First-principles data

CoSr2O4 (No. 139) by r²SCAN => volume of the unit cell (Z = 2) 178.6 Å³
CuZrTi (No. 107) by r2SCAN+rVV10 => unit-cell volume 102.3 Å³, number of atoms in the cell 6